First-principles data

We ran DFT (r2SCAN) on Ba2PbF6 (space group Immm) (-0.8% equibiaxial strain in (010)) and found that its minimum optical phonon frequency ω_min at the Γ point (imaginary modes negative) is 40.28 cm⁻¹.
When AgCuMgSiTe4 (space group I-4) is calculated with DFT (r2SCAN), the mh* (harmonic average over directions) is 0.283 mₑ.
When chloroaniline (C6H6ClN) (space group P2_1/m) is calculated with rVV10, the average volume per atom is 11 Å^3/atom.
When In4AsP3 (space group P6_3mc) (bands: hse06, direction: fastest, kelvin: 300, field: 100, length: 50) is calculated with ensemble Monte Carlo (on r²SCAN's valleys corrected by HSE06), the average electron transit velocity for the first 50 nm traveled in a 100 kV/cm field is 5.70 10⁷ cm/s and the Monte Carlo electron mobility along the field is 5900 cm² V⁻¹ s⁻¹.
We ran r²SCAN+rVV10 on K2NaTlP2 (space group Ibam) and found that its calculated minimum direct band gap is 0.97 eV and its calculated band-gap energy (incl. SOC) is 0.97 eV.
When Hg4PbSe2Te3 (space group R3m) is calculated with GAM, the calculated energy gap is 0.0 eV.
When BaAgBiS3 (space group P21/m) is calculated with GW (G0W0@r²SCAN), the calculated minimum vertical band gap is 1.881 eV.
When a film of cubic AgBr(100) on cubic GaAs(100) is calculated with r²SCAN+rVV10 with HSE06 band edges, the VBO (AgBr relative to GaAs) is -1.73 eV and the CBO (AgBr relative to GaAs) is -1.09 eV.
We ran DFT (PBEsol) on yttrium-site ruthenium (Ru_Y) in rock-salt yttrium(III) nitride (6.25% Ru doping) and found that its total spin moment per cell is 1 μB and its maximum local spin moment is 0.502 μB.
We ran rVV10 on HfTiS2Se2 (space group P2/m) and found that its average volume per atom is 23 Å^3/atom.
We ran G0W0@HSE06 with spin-orbit coupling on KInSe2 (space group I-42d) and found that its E_inv (G0W0, negative for inverted bands) is 2.86 eV and its energy margin of the topological classification (G0W0) is 2.86 eV.
When Ti2AsPo2 (space group R-3m) is calculated with r²SCAN+rVV10, the exfoliation energy is 23.42 meV Å⁻².
We ran r²SCAN+rVV10 shifted to the HSE06 gap on Ca4Sb3 (space group Pbam) and found that its calculated excess of the optical onset over the energy gap is 0.81 eV, its direct-transition absorption onset at α = 10 × 10⁴ cm⁻¹ is 1.99 eV, its optical absorption coefficient for vertical transitions at a wavelength of 589 nm is 18 per μm and its ideal solar cell efficiency η (thickness L = 0.5 μm, direct absorption) is 12.5 %.
We ran r²SCAN+rVV10 on Cs3Sb2Br9 (space group P-3m1) and found that its average phonon frequency of the Cs atoms is 42 cm⁻¹, its average phonon frequency of the Sb atoms is 121 cm⁻¹ and its average phonon frequency of the Br atoms is 82 cm⁻¹.
We ran DFT (r2SCAN) on Sr2Cu(AsO4)2 (space group C2/m) and found that its energy offset ΔE to the next same-spin valence band is 0.58 eV.
When a vacancy on the scandium sublattice (V_Sc) in cubic scandium sesquioxide is calculated with PBE0, the metastable (0/-) charge transition level above the VBM is 2.39 eV, the metastable (-/2-) charge transition level above the VBM is 2.22 eV and the metastable (2-/3-) charge transition level above the VBM is 1.85 eV.
When Sm2YCuO5 (space group P2_1/m) is calculated with DFT (r2SCAN), the density ρ is 6.59 g/cm³.
When vanadium(IV) carbonate (V(CO3)2) (space group C2/c) is calculated with r²SCAN+U shifted to the HSE06 gap, the RI (long-wavelength limit) is 1.89, the ε∞ is 3.58, the refractive index n (λ = 589 nm) is 1.99, the birefringence Δn at long wavelengths is 0.378, the Δn(589 nm) is 0.456 and the direct-transition absorption onset at α = 1 × 10⁴ cm⁻¹ is 2.74 eV.
When Y2NiAl6Si4 (space group R-3m) is calculated with DFT (r2SCAN), the spectral reflectance R(λ) at 450 nm is 46 %, the spectral reflectance R(λ) at 550 nm is 48 %, the spectral reflectance R(λ) at 633 nm is 54 % and the spectral reflectance R(λ) at 650 nm is 53 %.
When Cu(001)/LaScO3(100) is calculated with r²SCAN+rVV10 (remark: this method failed a lab check: a work of adhesion's change between two substrates), the work of separation is 1.27 J/m², the min(W_sep, 2γ_metal) is 1.27 J/m² and the Young's contact angle is 112 °.
We ran DFT (r2SCAN) on Zr3TiC2Se2 (space group P3m1) and found that its DOS at the Fermi level is 0.20 per eV per atom.
When NiSnF6 (space group C2/m) is calculated with r²SCAN+U, the energy offset ΔE to the next same-spin valence band is 0.00 eV.
When Cd4InGaAs2S4 (space group Cm) is calculated with r²SCAN+rVV10, the E_f is -0.6 eV atom⁻¹.
We ran r²SCAN+rVV10 on La3Al2Sn2 (space group Immm) and found that its E_f is -0.8 eV atom⁻¹.